alpha-AgGaO2 was studied in r2SCAN, harmonic, at constant volume, where its C_V(298 K) from r2SCAN harmonic phonons equals 79.2 J/(mol K).

Within r²SCAN, MoCr3 [Fm-3m] is found to have a convex hull distance ΔE_hull of 92 meV atom⁻¹, a cohesive energy of 3.93 eV/atom, a density of states at the Fermi level of 0.22 per eV per atom, a γ_bare of 2.08 mJ/(mol K²) and a calculated density of 7.75 g/cm3.

Within PET-OMAD-S (machine-learned potential), Os3RuSe8 [R-3] is found to have a mean linear thermal expansivity at 300 K of 7.803 ppm/°C, a heat-capacity-weighted average of the mode Grüneisen parameters at 300 K of 1.655, a heat capacity at constant pressure (300 K) of 280.3 J/(mol K) and an entropy at 298.15 K of 345.8 J/(mol K).

Within r²SCAN, Ca2Mn7P4 [Pmn2_1] is found to have a convex hull distance ΔE_hull of 94 meV atom⁻¹, a cohesive energy of 3.77 eV/atom, a density of states at the Fermi level of 0.68 per eV per atom, a γ_bare of 20.9 mJ/(mol K²) and a calculated density of 4.73 g/cm3.

La2Ge2VN5 [P-42_1m] was studied in PET-MAD, harmonic, at constant volume, on a structure that the potential relaxed and DFT didn't, where its constant-volume heat capacity C_V at 298 K (MLIP, harmonic approximation) equals 193 J/(mol K).

Ti3NbMn8 [P3m1] was studied in r²SCAN, where its convex hull distance ΔE_hull equals 0.0 meV atom⁻¹, its cohesive energy equals 3.97 eV/atom, its density of states at the Fermi level equals 0.52 per eV per atom, its γ_bare equals 14.6 mJ/(mol K²) and its calculated density equals 6.52 g/cm3.

Experiment gives V2O4 (P21/c) a heat capacity of 120.5 J/(mol K) (300 K). Experiment gives VO2 (alpha, monoclinic, P21/c) a standard entropy of 51.5 J/(mol K) (298 K). VO2 [Pmn2_1] was studied in harmonic phonons (r2SCAN+U, with PBEsol+U's Born charges), where its r2SCAN+U top-to-bottom frequency ratio of the first phonon gap (1 if gapless) equals 1.02, its zero-point vibrational energy (ZPVE) calculated with r2SCAN+U equals 71.6 meV atom⁻¹, its vibrational entropy at 298 K (r2SCAN+U) equals 48.3 J/(mol K) and its phonon heat capacity at 298 K in the harmonic approximation (r2SCAN+U) equals 55.8 J/(mol K).

NiGe [C2/m] was studied in r²SCAN, where its convex hull distance ΔE_hull equals 42 meV atom⁻¹, its cohesive energy equals 4.49 eV/atom, its density of states at the Fermi level equals 0.35 per eV per atom, its γ_bare equals 1.62 mJ/(mol K²) and its calculated density equals 8.22 g/cm3.

Within PBEsol+DMFT, CdFe2SiP [I4mm] is found to have a Sommerfeld coefficient γ of 18.670 mJ/(mol K²).

Within PBEsol+DMFT, V4Co3Os [Im-3m] is found to have a Sommerfeld coefficient γ of 116.80 mJ/(mol K²).

HoTaN2 [P63/mmc] was studied in r2SCAN, harmonic, at constant volume, where its C_V(298 K) from r2SCAN harmonic phonons equals 76.0 J/(mol K).

Within r²SCAN, Ca2Mn3CuGe4 [P-4m2] is found to have a convex hull distance ΔE_hull of 6 meV atom⁻¹, a cohesive energy of 3.81 eV/atom, a density of states at the Fermi level of 0.25 per eV per atom, a γ_bare of 6.0 mJ/(mol K²) and a calculated density of 5.37 g/cm3.

Co2Ni3Pd [R-3m] was studied in r²SCAN, where its convex hull distance ΔE_hull equals 63 meV atom⁻¹, its cohesive energy equals 4.54 eV/atom, its density of states at the Fermi level equals 0.95 per eV per atom, its γ_bare equals 13.50 mJ/(mol K²) and its calculated density equals 9.68 g/cm3.

MgLa2CoAu [P4/mmm] was studied in PBEsol+DMFT, where its Sommerfeld coefficient γ equals 7.010 mJ/(mol K²).

NbV3Ru6 [P2_1/m] was studied in r²SCAN, where its convex hull distance ΔE_hull equals 32 meV atom⁻¹, its cohesive energy equals 6.10 eV/atom, its density of states at the Fermi level equals 0.55 per eV per atom, its γ_bare equals 13.0 mJ/(mol K²) and its calculated density equals 10.14 g/cm3.

RbPdSe [C2/m] was studied in r2SCAN+rVV10, where its convex hull distance ΔE_hull equals 82 meV atom⁻¹, its cohesive energy equals 3.45 eV/atom, its density of states at the Fermi level equals 0.25 per eV per atom, its γ_bare equals 1.80 mJ/(mol K²) and its calculated density equals 5.26 g/cm3.

ZnCoTi(PO4)3 [R3c] was studied in r2SCAN+U, where its isochoric heat capacity C_V at T = 50 K equals 45 J/(mol K), its isochoric heat capacity C_V at T = 100 K equals 119 J/(mol K), its isochoric heat capacity C_V at T = 200 K equals 229 J/(mol K), its isochoric heat capacity C_V at T = 298 K equals 295 J/(mol K), its isochoric heat capacity C_V at T = 600 K equals 389 J/(mol K) and its isochoric heat capacity C_V at T = 1000 K equals 425 J/(mol K).

As16P5Se79 glass was studied in r2SCAN+rVV10 (remark: a learned potential made the glass), where its vibrational entropy at 300 K equals 5.15 k_B per atom and its ZPE equals 26.5 meV atom⁻¹.

Ti2Nb4Ga3C3 [C2/c] was studied in r²SCAN, where its convex hull distance ΔE_hull equals 0.0 meV atom⁻¹, its cohesive energy equals 6.25 eV/atom, its density of states at the Fermi level equals 0.33 per eV per atom, its γ_bare equals 9.2 mJ/(mol K²) and its calculated density equals 6.99 g/cm3.

Zr6TiNb [I4/mmm] was studied in r²SCAN, where its convex hull distance ΔE_hull equals 91 meV atom⁻¹, its cohesive energy equals 5.57 eV/atom, its density of states at the Fermi level equals 1.40 per eV per atom, its γ_bare equals 26.48 mJ/(mol K²) and its calculated density equals 6.51 g/cm3.

Ta4CoW5 [P4/mmm] was studied in PBEsol+DMFT, where its Sommerfeld coefficient γ equals 42.33 mJ/(mol K²).

Within r²SCAN, YIrP [I4_1md] is found to have a convex hull distance ΔE_hull of 15 meV atom⁻¹, a cohesive energy of 6.22 eV/atom, a density of states at the Fermi level of 0.46 per eV per atom, a γ_bare of 3.24 mJ/(mol K²), a calculated density of 9.26 g/cm3 and a formation energy with SOC of -1.338 eV/atom.

Within r²SCAN, ZrCuGaAl [Pmmm] is found to have a lowest zone-centre optic mode frequency (negative when imaginary) of 99.51 cm⁻¹, a mean linear thermal expansivity at 300 K of 12.30 ppm/°C, a heat-capacity-weighted average of the mode Grüneisen parameters at 300 K of 1.832, a heat capacity at constant pressure (300 K) of 96.00 J/(mol K) and an entropy at 298.15 K of 129.40 J/(mol K).

ScNb4Te8 [P6_3/mmc] was studied in r2SCAN+rVV10, where its convex hull distance ΔE_hull equals 0.0 meV atom⁻¹, its cohesive energy equals 4.68 eV/atom, its density of states at the Fermi level equals 0.41 per eV per atom, its γ_bare equals 12.5 mJ/(mol K²), its calculated density equals 6.92 g/cm3 and its formation energy with SOC equals -0.721 eV/atom.

Within PBEsol+DMFT, the (11-20) surface of Cr4GeC2As [P-6m2] (4.4 Å film) is found to have a Sommerfeld coefficient γ of 46.560 mJ/(mol K²).

Within PBEsol+DMFT, MnAl5 [Amm2] is found to have a Sommerfeld coefficient γ of 5.634 mJ/(mol K²).

Within r2SCAN+rVV10, ScZrTe2 [P4mm] is found to have a convex hull distance ΔE_hull of 73 meV atom⁻¹, a cohesive energy of 4.96 eV/atom, a density of states at the Fermi level of 0.19 per eV per atom, a γ_bare of 1.84 mJ/(mol K²), a calculated density of 6.27 g/cm3 and a formation energy with SOC of -1.154 eV/atom.

Within r²SCAN, Rb3NaIr2O9 [P6_3/mmc] is found to have a convex hull distance ΔE_hull of 0.0 meV atom⁻¹, a cohesive energy of 4.10 eV/atom, a density of states at the Fermi level of 0.56 per eV per atom, a γ_bare of 19.7 mJ/(mol K²), a calculated density of 5.74 g/cm3 and a formation energy with SOC of -1.239 eV/atom.

Ca2Rh3Ir [P6_3/mmc] was studied in r²SCAN, where its convex hull distance ΔE_hull equals 0.0 meV atom⁻¹, its cohesive energy equals 5.08 eV/atom, its density of states at the Fermi level equals 0.62 per eV per atom, its γ_bare equals 8.82 mJ/(mol K²), its calculated density equals 9.17 g/cm3 and its formation energy with SOC equals -0.478 eV/atom.

Within r²SCAN, Sr2RhPtZn6 [Fm-3m] is found to have a convex hull distance ΔE_hull of 72 meV atom⁻¹, a cohesive energy of 2.75 eV/atom, a density of states at the Fermi level of 0.29 per eV per atom, a γ_bare of 6.7 mJ/(mol K²), a calculated density of 6.47 g/cm3 and a formation energy with SOC of -0.397 eV/atom.

V2PtN [Cmcm] was studied in r²SCAN, where its convex hull distance ΔE_hull equals 74 meV atom⁻¹, its cohesive energy equals 5.90 eV/atom, its density of states at the Fermi level equals 0.68 per eV per atom, its γ_bare equals 6.44 mJ/(mol K²), its calculated density equals 11.2 g/cm3 and its formation energy with SOC equals -0.942 eV/atom.

Si13Se87 glass was studied in r2SCAN+rVV10 (remark: a learned potential made the glass), where its vibrational entropy at 300 K equals 4.94 k_B per atom and its ZPE equals 30.2 meV atom⁻¹.